Calculated properties

formula	symmetry	theory	result
Mg4S2SeTe	Pm	vdW-DF3-opt1	cell volume V 206.3 Å³; number of formula units Z 1
beta-silicon nitride	P6$_3$/m, no. 176	r2SCAN	conventional cell volume 145.6 Å³; number of atoms in the cell 14